Simulation summary

Within r2SCAN+rVV10, CBi2 (space group P2/m) is found to have a net spin moment of 0.0 μ_B/atom.
Within DFT (r2SCAN), Ni4Ti3P4 (space group Pm) is found to have a net spin moment of 0.0 μ_B/atom.
Within DFT (r2SCAN), AuMgCuO2 (space group Amm2) is found to have a net spin moment of 0.0 μ_B/atom.
BiMnK (space group P4/nmm) was studied in r2SCAN+rVV10, where its net spin moment equals 0.0 μ_B/atom.
Fe2MnCrZr2 (space group C2/m) was studied in DFT (PBEsol), where its net spin moment equals 0.4 μ_B/atom.
Al3Cu2Tb (space group P6/mmm) was studied in DFT (r2SCAN) (remark: 4f moments left out), where its net spin moment equals 0.0 μ_B/atom.
Cu2Ti2O5 (space group C2) was studied in DFT (r2SCAN), where its net spin moment equals 0.0 μ_B/atom.
Within DFT (r2SCAN), RhTa2Ti8 (space group C2/m) is found to have a net spin moment of 0.0 μ_B/atom.
VGaSe4 (space group P-1) was studied in DFT (PBEsol), where its net spin moment equals 0.0 μ_B/atom.
Within r2SCAN+U, ZnNiO5As (space group Pnma) is found to have a net spin moment of 0.1 μ_B/atom.
Within r2SCAN+rVV10, TiPoTe (space group P3m1) is found to have a net spin moment of 0.0 μ_B/atom.
KRbSbOF5 (space group Cm) was studied in r2SCAN+rVV10, where its net spin moment equals 0.0 μ_B/atom.
D019 WCo3 (space group P63/mmc) (-3% uniaxial strain along [0001], other dimensions held) was studied in DFT-LDA, where its net spin moment equals 0.0 μ_B/atom.
SnSe5 (space group C2/m) was studied in hybrid DFT (HSE06), where its net spin moment equals 0.0 μ_B/atom.
Within r2SCAN+U, RhCoLa2O6 (space group P21/c) is found to have a net spin moment of 0.4 μ_B/atom.
Within DFT (r2SCAN), AgPt2Pd9 (space group P4/mmm) is found to have a net spin moment of 0.3 μ_B/atom.